Calculations on Mg4RhCd (P4/mmm) with DFT-HSE06 yield a theoretical VBM–CBM gap of 0.00 eV.
Calculations on Lu2Ni3B6 (Cmmm) with DFT-r2SCAN yield a Lu-site V_zz of -7.18 ×10²¹ V/m², an EFG asymmetry parameter η at the Lu site of 1, an absolute value of the nuclear quadrupole coupling constant of lutetium of 606 MHz and a highest pure quadrupole resonance frequency of lutetium of 116 MHz.